Within PBEsol, Ba4Y3BiO10 (P1, #1) is found to have a formation energy of -2.77 eV/atom. Nb3MoSe2Te6 (P3m1, #156) was studied in rev-vdW-DF2, where its formation energy equals -0.49 eV/atom. Within r2SCAN, Sr2LaAgHf2Zr2O12 (P1, #1) is found to have a formation energy of -3.41 eV/atom. Within r2SCAN, MoV3S6Se2 (C2/m, #12) is found to have a formation energy of -0.80 eV/atom.